First-principles data

We ran DFT (PBEsol) on ordered Cd₀.₅Zn₀.₅Se (space group R3m) and found that its cell volume V (hexagonal axes) is 302.8 Å³ and its number of atoms in the cell is 12.
We ran r²SCAN+D3(BJ)-ATM on Mg2Sc3Ag (space group P4/mmm) and found that its volume of the conventional unit cell (6 atoms) is 130.1 Å³.
When ordered Hf₀.₇₅Zr₀.₂₅N (space group Pm3̄m) is calculated with DFT (r2SCAN), the cell volume (8 atoms) is 93.60 Å³ and the volume per atom is 11.70 Å³.
When Mg₂Sb (space group Fm3̄m) is calculated with PET-MAD-S 1.6 (machine-learned potential), the cell volume is 321.1 Å³ and the number of formula units Z is 4.
When D022 NbPd₃ (space group I4/mmm) is calculated with r²SCAN+SOC, the unit cell volume is 122.1 Å³ and the number of atoms in the cell is 8.
When Zn2ScO2N (space group R-3m) is calculated with HSE06+D3, the volume of the unit cell (hexagonal axes, 18 atoms) is 207.0 Å³.
When Sc₂NiZn₁₆ (space group R3m) is calculated with DFT (r2SCAN), the unit-cell volume (hexagonal axes) is 837.3 Å³ and the number of formula units Z is 3.
When Sc₂Zr₂CoNiZn₂ (space group I4mm) is calculated with DFT (PBEsol), the conventional cell volume (Z = 2) is 265.9 Å³ and the volume per atom is 16.62 Å³.
We ran PET-OMat-S (machine-learned potential) on Sc₂RuNi (space group P4/mmm) and found that its unit cell volume is 64.88 Å³ and its number of atoms in the cell is 4.
When ordered Hf₀.₅Zr₀.₅O₂ (space group Pmmn) is calculated with MACE-MPA-0 (machine-learned potential), the unit-cell volume (12 atoms) is 138.3 Å³.
When HfMo₂N₃ (space group P3̄m1) is calculated with MACE-MPA-0 (machine-learned potential), the cell volume (Z = 2) is 129.5 Å³ and the volume per atom is 10.79 Å³.
When BiSe3 (space group P4/mmm) is calculated with PET-OMAD-S (machine-learned potential), the unit-cell volume (Z = 1) is 99.66 Å³.